First-principles data

According to HSE06, a (001)-oriented surface of C8H16FeN4Na2O4S2 in P21/c, No. 14 (terminated by 2 H (out of CH2), with C (out of CH2), H, H, HN, H, H, CO, C, S, HO, N, C, Na2Fe, C, N, HO, S, C, CO, H, H, HN, H, H, CH2, CH2 and H beneath, from the bulk band edges) has a CBM depth below vacuum of 0.65 eV.
At the HSE06 level, GaMnRh2 in Fm-3m, No. 225 (+1.5% uniaxial strain along [001], other dimensions held) shows a net magnetic moment μ of 1.20 μ_B/atom.
At the r2SCAN+rVV10 and r2SCAN level, AlGaMgTe4 in I-4, No. 82 shows a maximum squared thickness-shear coupling factor of 0.5 %, a largest thin-film piezoelectric coefficient e31,f of 0.12 C m⁻² and a largest energy harvesting figure of merit e31,f²/ε of 0.17 GPa.
At the r2SCAN+rVV10 level, C11H12Cl3N2O2PS in P-1 shows an EFG Vzz (P) of -2.38 ×10²¹ V/m², a ηQ(P) of 0.63, an EFG Vzz (S) of 18.7 ×10²¹ V/m², a ηQ(S) of 0.80, a magnitude of the S quadrupole coupling constant of 31.4 MHz and a position of the highest-frequency peak in the sulfur NQR spectrum of 17.3 MHz.
According to r2SCAN+U, K2CrCl5·H2O in Pnma, No. 62 has a phonon cut-off frequency ν_max of 3498 1/cm, a highest Γ-point LO phonon wavenumber of 3498 1/cm, a phonon band centre of 450 1/cm, a θD (from mean phonon frequency) of 864 K, a widest phononic band gap of 1799 1/cm and a ZPE of 83.7 meV atom⁻¹.
According to r²SCAN, Cu3Ni3Pt2 in Pmmm, No. 47 has a Pt atomic magnetic moment μ(Pt) of 0.19 μ_B.
According to r2SCAN + SOC, electrons in the conduction band of CuGaGeS4 in I-4, No. 82 has a thermopower at 900 K for a doping level of 1e+18 cm⁻³ of -657 uV/K, a thermopower at 900 K for a doping level of 1e+19 cm⁻³ of -459 uV/K, a thermopower at 900 K for a doping level of 1e+20 cm⁻³ of -270 uV/K and a thermopower at 900 K for a doping level of 1e+21 cm⁻³ of -122 uV/K.
At the r²SCAN level, Rh7Si6Zr4 in Im-3m, No. 229 shows a G of 104 GPa, a Young's modulus of elasticity of 267 GPa, a Poisson's ratio of 0.28, a crystallographic density Dx of 8.03 g/cc, an inverse volume compressibility of 198 GPa and a universal anisotropy index (5G_V/GR + KV/KR − 6) of 0.23.
According to r2SCAN with HSE06 band edges, a H interstitial defect in O8Sr6Zr in Fm-3m, No. 225 (in the growth that favours it most) has a formation energy for EF in the middle of the band gap of 0.61 eV.
According to r2SCAN+rVV10, AgCl6NaZn2 in C2/c, No. 15 has an average electron effective mass of 0.40 m0.
According to r²SCAN, Ga4LaSc3 in Pmma, No. 51 has an enthalpy of formation of -0.58 eV/atom.
At the r²SCAN level, C15 PuRu2 shows a Pu-6d N(EF) per eV per Pu atom of 0.25, a Pu-5f N(EF) per eV per Pu atom of 2.80 and a Ru-4d N(EF) per eV per Ru atom of 0.58.